| crystal | space group | system | method | Sommerfeld constant [mJ/(mol K²)] | experimental value |
|---|---|---|---|---|---|
| FeSn (iron monostannide) | - | (10-11) thin film, roughly 8 Å in thickness, outermost Sn sites occupied by Ge | PBEsol+DMFT | 54.82 | - |
| Ir2CoNi | C2/m | +0.75% uniaxial strain along [100] | PBEsol+DMFT | 33.940 | - |
| Mo3MnInSnC2 | No. 156 | superlattice with 1/1 periodicity | PBEsol+DMFT | 22.288 | - |
| Hf3NbC2N2 | R-3m | - | PBEsol+DMFT | 6.184 | - |
| ordered HfTa0.5Nb0.5S4 | No. 156 | - | PBEsol+DMFT | 6.198 | - |
| MoOBr2 | C2/m | at 2 GPa | PBEsol+DMFT | 4.872 | - |
| (010) Nb2WRuO8 surface | No. 65 | thickness t = 6.9 Å | PBEsol+DMFT | 46.82 | - |
| Nb3Sb | No. 223 | - | PBEsol+DMFT | 4.164 | Sommerfeld coefficient = 4.4 mJ/(mol K²) (A15, heat capacity) |
| CoPdAs | No. 62 | - | PBEsol+DMFT | 2.106 | - |
| CoCu2 | No. 189 | lattice fixed to that of CoAl2 | PBEsol+DMFT | 45.27 | - |
| L10 TiGa | - | - | PBEsol+DMFT | 4.410 | - |
| MAX-phase niobium gallium carbide (Nb2GaC) | - | -1% [0001] uniaxial strain | PBEsol+DMFT | 4.612 | - |
| VMnGa | No. 107 | - | PBEsol+DMFT | 14.196 | - |
| Ni2Ga2Al | No. 164 | +0.5% biaxial strain parallel to (0001) | PBEsol+DMFT | 3.640 | - |
| W2CrSi2C5 | P3m1 | - | PBEsol+DMFT | 16.68 | - |
| Nb2ZrS4Te2 | No. 164 | - | PBEsol+DMFT | 19.557 | - |